Calculated properties

GGA-PBEsol predicts that InHg$_{2}$AgSe$_{4}$ [I-42m] has a conventional cell volume of 450.5 Å³ and a number of atoms in the cell of 16.

PET-OMat-S (machine-learned potential) gives GeGa$_{2}$Te$_{4}$ [I-4m2] a conventional cell volume of 399.5 Å³ and a number of atoms in the cell of 14.

r2SCAN+rVV10 gives SnZrSiO$_{6}$ [Pmna] a conventional cell volume (Z = 8) of 806.4 Å³ and a volume per atom of 11.20 Å³.

HSE06+D3 predicts that Sn$_{2}$BeMgP$_{4}$ [I-4] has a conventional cell volume of 341.0 Å³ and a number of formula units Z of 2.